Simulation summary

Formula; Space group; Functional; Remark; Result; experimental value
triclinic Cu2NbV3(PO4)6; No. 1; r²SCAN+U; -; "E_above_hull 23 meV/atom; crystal density 3.41 g/cm³"; -
tetragonal Tl2MnGeTe4; No. 121; r²SCAN+rVV10; -; "E_above_hull 0.0 meV/atom; cohesive energy Ec 3.12 eV/atom; crystal density 7.01 g/cm³; E_form (SOC) -0.300 eV/atom"; -
triclinic K4PuO5 (potassium plutonium oxide); No. 2; r²SCAN+U; -; "E_above_hull 11 meV/atom; crystal density 4.50 g/cm³"; -
trigonal CsNaSnF6 (cesium sodium tin fluoride); No. 149; r²SCAN; -; "E_above_hull 25 meV/atom; cohesive energy Ec 4.10 eV/atom; crystal density 3.49 g/cm³; E_form (SOC) -2.952 eV/atom"; -
tetragonal LiZnAsS4; No. 82; r²SCAN; -; "E_above_hull 41 meV/atom; cohesive energy Ec 3.18 eV/atom; crystal density 2.93 g/cm³"; -
monoclinic SrSnGeO5; No. 15; r²SCAN; -; "E_above_hull 0.0 meV/atom; cohesive energy Ec 5.19 eV/atom; crystal density 5.50 g/cm³; E_form (SOC) -2.295 eV/atom"; -
monoclinic Er(IO3)3; No. 14; r²SCAN; 4f levels left out; "E_above_hull 0.0 meV/atom; crystal density 5.82 g/cm³; E_form (SOC) -1.057 eV/atom"; Er(IO3)3 (phase not stated): density = 5.95 g/cm³ (calculated X-ray density), formation enthalpy = -330 kcal/mol (298 K)
triclinic V2OF5; No. 1; r²SCAN+U; -; "E_above_hull 0.0 meV/atom; crystal density 3.51 g/cm³"; -
rhombohedral NiF3 (nickel fluoride); No. 148; r²SCAN+U; -; "E_above_hull 0.0 meV/atom; crystal density 4.48 g/cm³"; -
tetragonal Rb4GaBr5 (rubidium gallium bromide); No. 79; r²SCAN+rVV10; -; "E_above_hull 63 meV/atom; cohesive energy Ec 3.05 eV/atom; crystal density 3.53 g/cm³"; -
orthorhombic ordered Sn0.5Ge0.5Se; No. 31; r²SCAN+rVV10; -; "E_above_hull 23 meV/atom; cohesive energy Ec 3.57 eV/atom; crystal density 5.72 g/cm³; E_form (SOC) -0.332 eV/atom"; -
monoclinic HgMn(SeO4)2; No. 12; r²SCAN+U; -; "E_above_hull 28 meV/atom; crystal density 5.16 g/cm³; E_form (SOC) -0.999 eV/atom"; -
monoclinic Li6BrCl5; No. 12; r²SCAN; -; "E_above_hull 7 meV/atom; cohesive energy Ec 3.45 eV/atom; crystal density 2.38 g/cm³"; -
cubic Tl4CaMn3F12 (thallium calcium manganese fluoride); No. 229; r²SCAN+U; -; "E_above_hull 12 meV/atom; crystal density 6.56 g/cm³; E_form (SOC) -2.711 eV/atom"; -
Y4N2S3; Pnnm; r²SCAN; -; "E_above_hull 42 meV/atom; cohesive energy Ec 6.08 eV/atom; crystal density 4.35 g/cm³"; -
monoclinic CaSbO2Br; No. 11; r²SCAN; -; "E_above_hull 0.0 meV/atom; cohesive energy Ec 4.49 eV/atom; crystal density 4.48 g/cm³; E_form (SOC) -2.152 eV/atom"; -
triclinic BiVO(PO4); No. 2; r²SCAN+U; -; "E_above_hull 67 meV/atom; crystal density 5.98 g/cm³; E_form (SOC) -2.141 eV/atom"; -
hexagonal MoBr3 (molybdenum bromide); No. 193; r²SCAN+U+rVV10; -; "E_above_hull 31 meV/atom; crystal density 4.66 g/cm³"; density = 4.89 g/cm³ (hexagonal, 298 K)
monoclinic Ca2BiF (calcium bismuth fluoride); No. 14; r²SCAN+rVV10; -; "E_above_hull 18 meV/atom; cohesive energy Ec 4.23 eV/atom; crystal density 4.93 g/cm³; E_form (SOC) -2.251 eV/atom"; -
Mg(SH)Cl; P63mc; r²SCAN+rVV10; -; "E_above_hull 46 meV/atom; cohesive energy Ec 3.43 eV/atom; crystal density 2.08 g/cm³"; -
tetragonal BaPr2Sc2O7 (barium praseodymium scandium oxide); No. 136; r²SCAN; 4f levels left out; "E_above_hull 0.0 meV/atom; crystal density 5.95 g/cm³"; -
rock salt NaH; -; r²SCAN; -; "E_above_hull 0.0 meV/atom; cohesive energy Ec 1.99 eV/atom; crystal density 1.45 g/cm³"; cohesive energy = 91.7 kcal/mol, density = 1.39 g/cm³ (relative density)
orthorhombic TlY2CuTe4 (thallium yttrium copper telluride); No. 63; r²SCAN+rVV10; -; "E_above_hull 11 meV/atom; cohesive energy Ec 4.30 eV/atom; crystal density 6.51 g/cm³; E_form (SOC) -1.124 eV/atom"; -
monoclinic CdPtGeO5; No. 15; r²SCAN; -; "E_above_hull 38 meV/atom; cohesive energy Ec 4.35 eV/atom; crystal density 7.89 g/cm³; E_form (SOC) -1.253 eV/atom"; -